{"formula": "Gd2.667Y0.333GaO6", "sg": "Cmc21", "case": "random alloy", "xc": "r2SCAN", "interaction parameter [eV per shared site]": 0.021, "density [g/cm³]": 7.40, "volume above Vegard's law [%]": 0.0}